Formula  Symmetry  System  Functional  Result
Ag2PSe5  P1, No. 1  -  r2SCAN+rVV10  imaginary dielectric function ε_2 (interband only) at 0.5 eV 19; imaginary dielectric function ε_2 (interband only) at 0.75 eV 6.3; imaginary dielectric function ε_2 (interband only) at 1 eV 5.4; imaginary dielectric function ε_2 (interband only) at 1.25 eV 3.1; imaginary dielectric function ε_2 (interband only) at 1.5 eV 3.2; imaginary dielectric function ε_2 (interband only) at 2 eV 4.0
CaF2(111) grown on KCuO2(010)  -  -  r2SCAN+rVV10 with HSE06 band edges  band offset VBM(CaF2) − VBM(KCuO2) -4.92 eV; band offset CBM(CaF2) − CBM(KCuO2) 1.63 eV
α-BeO  -  oxygen vacancy defect  DFT-r2SCAN  metastable E(0/−) - E_VBM 7.71 eV; metastable E(−/2−) - E_VBM 7.61 eV; metastable E(2−/3−) - E_VBM 8.11 eV
K2AgAs  Cmcm, No. 63  valence-band holes  HSE06 + spin-orbit coupling  thermoelectric power (TEP) at 300 K with doping of 1e+18 per cubic centimetre 630 μV/K; thermoelectric power (TEP) at 300 K with doping of 1e+19 per cubic centimetre 434 μV/K; thermoelectric power (TEP) at 300 K with doping of 1e+20 per cubic centimetre 252 μV/K; thermoelectric power (TEP) at 300 K with doping of 1e+21 per cubic centimetre 118 μV/K
AgPS  Pnma, No. 62  nitrogen-on-sulfur substitution, under the most favorable growth conditions for the defect  r2SCAN with HSE06 band edges  formation energy (charge 0, Fermi level at VBM) 2.55 eV; formation energy (charge -1, Fermi level at VBM) 2.60 eV
Cu2AgAu3  P4/mmm  -  DFT-r2SCAN  interband ε_2 averaged over 800–2500 nm 9.4
LaCu2GeSi  I4mm, No. 107  -  WC  V/N 17.1 Å3/atom
Y2CoPdO6  P21/c  -  r2SCAN+U  u_rms(Y) along a at 298 K 0.071 Å; Y rms displacement from equilibrium along b, ⟨u_b²⟩^(1/2), at 298 K 0.063 Å; Y c-axis RMS displacement at 298 K 0.074 Å; u_rms(Co) along a at 298 K 0.068 Å; Co rms displacement from equilibrium along b, ⟨u_b²⟩^(1/2), at 298 K 0.066 Å; Co c-axis RMS displacement at 298 K 0.064 Å
K2P2S6  Immm, No. 71  valence-band holes  HSE06 + spin-orbit coupling  max. power factor/τ (T = 300 K) 15 ×10¹⁰ W/(m K² s); max. power factor/τ (T = 600 K) 28 ×10¹⁰ W/(m K² s); max. power factor/τ (T = 900 K) 40 ×10¹⁰ W/(m K² s)
TiGa3(112)/Ti5Si3(10-10) interface  -  -  r2SCAN+rVV10  separation work 3.64 J/m2; shortest interatomic distance across the interface 2.40 Å; contact potential V_c 0.626 eV
CuAlTe2  I-42d  temperature: 600, bands: hse06, carriers: holes, doping: 19  perturbation theory (r2SCAN)  ε_∞ (AMSET input) 8.6
ZnGaON  Pmc21  -  DFT-HSE06  calculated direct band gap 1.82 eV; bandgap calculated with spin–orbit coupling (SOC) 1.79 eV